Calculated properties

In₂Te₂S (C2/m), p-type conduction
functional: r2SCAN+SOC
Seebeck coefficient at room temperature and a carrier concentration of 1e+18 cm⁻³: 491 μV K⁻¹
Seebeck coefficient at room temperature and a carrier concentration of 1e+19 cm⁻³: 297 μV K⁻¹
Seebeck coefficient at room temperature and a carrier concentration of 1e+20 cm⁻³: 128 μV K⁻¹
Seebeck coefficient at room temperature and a carrier concentration of 1e+21 cm⁻³: 29 μV K⁻¹

La₆GeTe₅ (C2/m)
functional: r2SCAN+rVV10
remark: metallic, and in good metals electrons carry most of the heat
ratio of bulk to shear moduli (K/G): 1.95
longitudinal acoustic velocity: 3.94 km/s
transverse elastic wave velocity vt: 2.18 km/s
mean acoustic wave velocity: 2.43 km/s
Debye temperature: 224 K
minimum lattice thermal conductivity: 0.45 W/mK